First-principles data

formula & space group & theory & result \\
\hline
Rb$_2$LiScCl$_6$ & #225 & r²SCAN+rVV10 & total magnetic moment per formula unit 0.00 μB \\
NaZr3Te3 & P63/m & r²SCAN+rVV10 & magnetic moment 0.00 μB/formula unit \\